{"compound": "Bi₆HfO₈(PO₄)₂", "space_group": "C2", "method": "DFT (r2SCAN)", "remark": "signs depend on the cell's orientation", "piezoelectric modulus e14 [C/m²]": 0.19, "piezoelectric modulus e16 [C/m²]": 0.14, "piezoelectric modulus e21 [C/m²]": 1.09, "piezoelectric modulus e22 [C/m²]": 1.93, "piezoelectric modulus e23 [C/m²]": 0.82, "piezoelectric modulus e25 [C/m²]": -0.45}
{"compound": "La₂TeO₆", "space_group": "P2₁2₁2₁", "method": "DFT (r2SCAN)", "remark": "signs depend on the cell's orientation", "piezoelectric modulus e14 [C/m²]": 0.06, "piezoelectric modulus e25 [C/m²]": 0.33, "piezoelectric modulus e36 [C/m²]": 0.07}
{"compound": "Ca₂BiNbO₆", "space_group": "Cmc2₁", "method": "DFT (r2SCAN)", "remark": "signs depend on the cell's orientation", "piezoelectric modulus e15 [C/m²]": -0.10, "piezoelectric modulus e24 [C/m²]": -0.31, "piezoelectric modulus e31 [C/m²]": 0.01, "piezoelectric modulus e32 [C/m²]": 0.47, "piezoelectric modulus e33 [C/m²]": -0.04}
{"compound": "Mg7Mn5O12", "space_group": "P3m1", "method": "r2SCAN+U and HSE06", "remark": "signs depend on the cell's orientation", "piezoelectric modulus e15 [C/m²]": 0.00, "piezoelectric modulus e22 [C/m²]": 0.00, "piezoelectric modulus e31 [C/m²]": 0.00, "piezoelectric modulus e33 [C/m²]": 0.00}
{"compound": "Zn2P2S7", "space_group": "C2", "method": "DFT (r2SCAN)", "remark": "signs depend on the cell's orientation", "piezoelectric modulus e34 [C/m²]": -0.10, "piezoelectric modulus e36 [C/m²]": -0.05}
{"compound": "AgGaSiS4", "space_group": "I-4", "method": "DFT (r2SCAN)", "remark": "signs depend on the cell's orientation", "piezoelectric modulus e14 [C/m²]": -0.17, "piezoelectric modulus e15 [C/m²]": -0.16, "piezoelectric modulus e31 [C/m²]": 0.00, "piezoelectric modulus e36 [C/m²]": -0.20}
{"compound": "GeAsP", "space_group": "C2", "method": "r2SCAN+rVV10 and r2SCAN", "remark": "signs depend on the cell's orientation", "piezoelectric modulus e14 [C/m²]": 0.01, "piezoelectric modulus e16 [C/m²]": 0.03, "piezoelectric modulus e21 [C/m²]": 0.03, "piezoelectric modulus e22 [C/m²]": -0.11, "piezoelectric modulus e23 [C/m²]": 0.01, "piezoelectric modulus e25 [C/m²]": -0.01}
{"compound": "GeSiON₂", "space_group": "Cm", "method": "DFT (r2SCAN)", "remark": "signs depend on the cell's orientation", "piezoelectric modulus e11 [C/m²]": -0.10, "piezoelectric modulus e12 [C/m²]": 0.13, "piezoelectric modulus e13 [C/m²]": -0.08, "piezoelectric modulus e15 [C/m²]": -0.13, "piezoelectric modulus e24 [C/m²]": -0.21, "piezoelectric modulus e26 [C/m²]": 0.15}
{"compound": "Ca₄DyO(BO₃)₃", "space_group": "Cm", "method": "DFT (r2SCAN)", "remark": "signs depend on the cell's orientation", "piezoelectric modulus e11 [C/m²]": 0.25, "piezoelectric modulus e12 [C/m²]": 0.48, "piezoelectric modulus e13 [C/m²]": -0.19, "piezoelectric modulus e15 [C/m²]": 0.24, "piezoelectric modulus e24 [C/m²]": 0.26, "piezoelectric modulus e26 [C/m²]": 0.62}
{"compound": "Pb5ZrTi4O15", "space_group": "Cmm2", "method": "DFT (r2SCAN)", "remark": "signs depend on the cell's orientation", "piezoelectric modulus e15 [C/m²]": 3.80, "piezoelectric modulus e24 [C/m²]": 3.66, "piezoelectric modulus e31 [C/m²]": 1.29, "piezoelectric modulus e32 [C/m²]": 1.28, "piezoelectric modulus e33 [C/m²]": 3.05}
{"compound": "chalcopyrite AgAlS₂", "method": "DFT (r2SCAN)", "remark": "signs depend on the cell's orientation", "piezoelectric modulus e14 [C/m²]": 0.33, "piezoelectric modulus e36 [C/m²]": 0.16}
{"compound": "LaMgAl₁₁O₁₉", "space_group": "P6₃mc", "method": "DFT (r2SCAN)", "remark": "signs depend on the cell's orientation", "piezoelectric modulus e15 [C/m²]": 0.09, "piezoelectric modulus e31 [C/m²]": 0.05, "piezoelectric modulus e33 [C/m²]": -0.69}
{"compound": "zinc-blende InP", "space_group": "F-43m", "method": "r2SCAN+rVV10 and r2SCAN", "remark": "signs depend on the cell's orientation", "piezoelectric modulus e14 [C/m²]": 0.04, "experiment": "piezoelectric coefficient e14 = 0.04 C/m² (zincblende, magnitude only)"}
{"compound": "Y₂MgSnO₆", "space_group": "R3", "method": "DFT (r2SCAN)", "remark": "signs depend on the cell's orientation", "piezoelectric modulus e11 [C/m²]": -0.01, "piezoelectric modulus e14 [C/m²]": 0.05, "piezoelectric modulus e15 [C/m²]": 0.29, "piezoelectric modulus e22 [C/m²]": -0.08, "piezoelectric modulus e31 [C/m²]": 0.66, "piezoelectric modulus e33 [C/m²]": 1.96}
{"compound": "BaAl₂SiS₆", "space_group": "P1", "method": "DFT (r2SCAN)", "remark": "signs depend on the cell's orientation", "piezoelectric modulus e31 [C/m²]": -0.07, "piezoelectric modulus e32 [C/m²]": -0.03, "piezoelectric modulus e33 [C/m²]": -0.37, "piezoelectric modulus e34 [C/m²]": -0.23, "piezoelectric modulus e35 [C/m²]": -0.03, "piezoelectric modulus e36 [C/m²]": -0.11}
{"compound": "MgBeTe₂", "space_group": "Pmn2₁", "method": "r2SCAN+rVV10 and r2SCAN", "remark": "signs depend on the cell's orientation", "piezoelectric modulus e15 [C/m²]": -0.03, "piezoelectric modulus e24 [C/m²]": 0.02, "piezoelectric modulus e31 [C/m²]": 0.01, "piezoelectric modulus e32 [C/m²]": -0.01, "piezoelectric modulus e33 [C/m²]": -0.10}
{"compound": "Ca₂Nb₂O₇", "space_group": "Cmc2₁", "method": "DFT (r2SCAN)", "remark": "signs depend on the cell's orientation", "piezoelectric modulus e15 [C/m²]": -0.84, "piezoelectric modulus e24 [C/m²]": 2.25, "piezoelectric modulus e31 [C/m²]": 0.86, "piezoelectric modulus e32 [C/m²]": 0.38, "piezoelectric modulus e33 [C/m²]": -2.19}
{"compound": "RhSF", "space_group": "P3m1", "method": "r2SCAN+rVV10 and r2SCAN", "remark": "signs depend on the cell's orientation", "piezoelectric modulus e15 [C/m²]": 0.11, "piezoelectric modulus e22 [C/m²]": 0.09, "piezoelectric modulus e31 [C/m²]": -0.58, "piezoelectric modulus e33 [C/m²]": -0.28}
{"compound": "BeS", "space_group": "P6₃mc", "method": "DFT (r2SCAN)", "remark": "signs depend on the cell's orientation", "piezoelectric modulus e15 [C/m²]": 0.13, "piezoelectric modulus e31 [C/m²]": 0.13, "piezoelectric modulus e33 [C/m²]": -0.27}
{"compound": "CaAl₂SiN₄", "space_group": "Pmn2₁", "method": "DFT (r2SCAN)", "remark": "signs depend on the cell's orientation", "piezoelectric modulus e15 [C/m²]": 0.39, "piezoelectric modulus e24 [C/m²]": 0.66, "piezoelectric modulus e31 [C/m²]": 0.60, "piezoelectric modulus e32 [C/m²]": 0.53, "piezoelectric modulus e33 [C/m²]": -1.12}